First-principles data

Calculations on ScNiCu(110) [No. 107] (film thickness 4.5 Å) with PBEsol+DMFT yield a largest local d moment surviving at long times in the paramagnet of 0.033 μ_B, an instantaneous d-shell moment (maximum over sites) of 0.978 μ_B and a QP mass enhancement of 1.124. With PBEsol+DMFT, we obtain for Co$_{5}$Ni [No. 123] (at the lattice parameters of Rh$_{5}$Ni) a largest local d moment surviving at long times in the paramagnet of 1.586 μ_B and an instantaneous d-shell moment (maximum over sites) of 1.876 μ_B. Calculations on V$_{2}$Se$_{3}$(010) [No. 8] (film thickness 5.2 Å) with PBEsol+DMFT yield a largest local d moment surviving at long times in the paramagnet of 1.879 μ_B and an instantaneous d-shell moment (maximum over sites) of 2.434 μ_B. With PBEsol+DMFT, we obtain for VSnS$_{2}$Se$_{2}$ [No. 164] ((0001) plane strained biaxially by +2%, remaining dimensions unchanged) a largest local d moment surviving at long times in the paramagnet of 1.072 μ_B, an instantaneous d-shell moment (maximum over sites) of 2.015 μ_B and a QP mass enhancement of 2.037. Calculations on LuNb$_{2}$Al$_{4}$ [No. 139] (biaxially strained by +1% in the (001) plane) with PBEsol+DMFT yield a largest local d moment surviving at long times in the paramagnet of 0.105 μ_B, an instantaneous d-shell moment (maximum over sites) of 1.757 μ_B and a QP mass enhancement of 1.073. With PBEsol+DMFT, we obtain for MnFe$_{4}$Pt$_{3}$ [No. 6] (biaxially strained by +1% in the (001) plane) a largest local d moment surviving at long times in the paramagnet of 2.705 μ_B and an instantaneous d-shell moment (maximum over sites) of 3.169 μ_B. With PBEsol+DMFT, we obtain for Ti$_{2}$CuSn [No. 123] a largest local d moment surviving at long times in the paramagnet of 0.429 μ_B, an instantaneous d-shell moment (maximum over sites) of 1.704 μ_B and a QP mass enhancement of 1.440. Calculations on TiIrO$_{3}$ [No. 166] with PBEsol+DMFT yield a largest local d moment surviving at long times in the paramagnet of 1.018 μ_B, an instantaneous d-shell moment (maximum over sites) of 1.550 μ_B and a QP mass enhancement of 2.572.